Simulation summary

When a F₆SnSr(001) slab (Fm3̄m, No. 225) (13.1 Å thick layer) is calculated with SCAN+rVV10, the conduction band minimum below the vacuum level is 3.4 eV. We ran r2SCAN meta-GGA on a tetragonal O₃SnSr(001) slab (I4/mcm, No. 140) (SnO₂-terminated, with SrO beneath, from the bulk band edges) and found that its conduction band minimum below the vacuum level is 3.4 eV. We ran HSE06 hybrid DFT on a cubic BaCl₂(111) slab (Fm3̄m, No. 225) (Cl-terminated, with Ba beneath, from the bulk band edges) and found that its conduction band minimum below the vacuum level is 1.2 eV. We ran HSE06 hybrid DFT on an AlSbTeZn(112̄0) slab (R3m, No. 160) (AlSbTeZn-terminated, with AlSbTeZn beneath, from the bulk band edges) and found that its conduction band minimum below the vacuum level is 3.3 eV. We ran r²SCAN+D3(BJ)-ATM on a La₂O₂Pd(101) slab (I4/mmm, No. 139) (11.3 Å thick layer) and found that its conduction band minimum below the vacuum level is 1.9 eV. We ran r2SCAN meta-GGA on a Cu₂FO₄P(001) slab (C2/c, No. 15) (terminated by half a layer of Cu, with OF, 2 O, Cu, O, P, P, O, Cu, 2 O, OF, 2 Cu and OF beneath, from the bulk band edges) and found that its conduction band minimum below the vacuum level is 5.9 eV. When a monoclinic GaTe(201̄) slab (Te-terminated, with Te and Te beneath, from the bulk band edges) is calculated with HSE06 hybrid DFT, the conduction band minimum below the vacuum level is 3.4 eV. We ran HSE06 hybrid DFT on a Ba₃O₉Ta₂V(011̄2) slab (P3̄m1, No. 164) (terminated by half a layer of O, with BaTaO beneath, from the bulk band edges) and found that its conduction band minimum below the vacuum level is 1.4 eV. We ran HSE06 hybrid DFT on a BaGaO₅Sb(102̄) slab (C2/c, No. 15) (terminated by 2 O, with BaGaSbO beneath, from the bulk band edges) and found that its conduction band minimum below the vacuum level is 3.2 eV. We ran r²SCAN+rVV10 on a Sb₂Se₃(201) slab (C2/m, No. 12) (Se-terminated, with Se, Sb, Sb and Se beneath, from the bulk band edges) and found that its conduction band minimum below the vacuum level is 4.8 eV. In experiments on Sb2Se3 (Pnma), the surface electron affinity is 4.15 eV. We ran HSE06 hybrid DFT on an InO₅SrTa(102̄) slab (C2/c, No. 15) (O-terminated, with O and SrInTaO beneath, from the bulk band edges) and found that its conduction band minimum below the vacuum level is 2.2 eV. When a RuSeTe(100) slab (P2₁/c, No. 14) (12.3 Å thick layer) is calculated with DFT (PBEsol) (remark: doubtful: this method may have relaxed the cell to another structure than the given one), the conduction band minimum below the vacuum level is 4.6 eV. When a sheet of CaZnAsCl (R-3m) (2 layers) is calculated with DFT-LDA, the conduction band minimum below the vacuum level is 3.8 eV. When a N₆OP₄(010) slab (Pnnm, No. 58) (10.3 Å thick layer) is calculated with r²SCAN+D3(BJ)-ATM, the conduction band minimum below the vacuum level is 4.1 eV. When the (100) surface of CsKPdH4 (I-4m2) (6.1 Å film) is calculated with r²SCAN+D3(BJ)-ATM, the conduction band minimum below the vacuum level is 1.1 eV. When a Cs₂LiO₄V(010) slab (Cmc2₁, No. 36) (Cs-terminated, with Cs and O beneath, from the bulk band edges) is calculated with r2SCAN meta-GGA, the conduction band minimum below the vacuum level is -0.2 eV.